At the SevenNet-0 (machine-learned potential) level, trigonal LaDyCu2Si2 (space group P-3m1, #164) shows a volume of the unit cell (Z = 1) of 119.6 Å³.

At the GGA-PBEsol level, monoclinic Ta2Nb3W (space group Cm, #8) shows a volume of the unit cell (12 atoms) of 206.3 Å³ and a volume per atom of 17.19 Å³.

According to r2SCAN+rVV10, cubic AlBH4 (space group F-43m, #216) has a volume of the unit cell (24 atoms) of 267.1 Å³.

According to B1WC, trigonal NaLi2AcSb2 (space group P-3m1, #164) has a volume of the unit cell (6 atoms) of 151.3 Å³.